Simulation summary

r2SCAN predicts that Pt9Y2Sr (R-3m) has a unscreened plasma energy of free electrons of 3.61 eV, a least unscreened plasma energy over polarisations of 2.81 eV, a plasmonic quality −ε1/ε2 at 633 nm of 0.28, a sunlight absorbed by an opaque piece of 37 %, a daylight through a 10 nm film of 21 % and a width of hyperbolic range of 0.00 eV. r2SCAN predicts that BeCd4S5 (I-4) (at 300 kelvin) has a frequency below which heat is carried (50%) of 29 cm-1 and a frequency below which heat is carried (90%) of 57 cm-1. r2SCAN predicts that MgTl2Li2F6 (R-3m) has a hole mass (in the ab plane) of 2.5 m_e and a hole mass (along c) of 3.8 m_e. r2SCAN gives Al8P5Bi2As (Pm) a hole mass (harmonic mean over directions) of 0.277 m_e and an energy of mixing from Al8P5As3 and Al8P5Bi3 in the Pm structure of 12.23 meV/atom. r2SCAN predicts that TiSc2As2 (P4/nmm) (spin polarization neglected) has a theoretical band gap of 0.00 eV. r2SCAN gives SnMn3C (Pm-3m) a mean phonon frequency (Mn) of 187 cm-1, a mean phonon frequency (Sn) of 119 cm-1 and a mean phonon frequency (C) of 524 cm-1. r2SCAN shifted to the HSE06 gap predicts that ScAsO3 (R3m) has a refractive index at long wavelengths of 1.92, an electronic permittivity of 3.69, a refractive index at 589 nm of 1.96, a birefringence at long wavelengths of 0.089, a birefringence at 589 nm of 0.102 and a Abbe number of 33. r2SCAN gives Ca2SnO4 (Imma) (at 600 K) a median free path (heat carriers) of 34 nm, a median speed (heat carriers) of 3.4 km/s and a median lifetime (heat carriers) of 8.6 ps. r2SCAN predicts that GaIr2Y2 (C2/c) has a nearest neighbours (Ir–Ga) of 2.55 Å and a nearest neighbours (Y–Ir) of 2.89 Å. r2SCAN predicts that Al2IrCo2FeMn2 (P-4m2) has an absorption of a small sphere in water (400 to 700 nm) of 11 μm²/μm³ and an absorption of a small sphere in water (700 to 1350 nm) of 4.7 μm²/μm³. r2SCAN, with independent particles predicts that ZnIrHf (Pnma) has a film's extinction coefficient k at 248 nm of 2.52 and a film's refractive index n at 248 nm of 2.04. HSE06 gives PuSrO5 (C2/c) a theoretical least direct gap of 2.32 eV.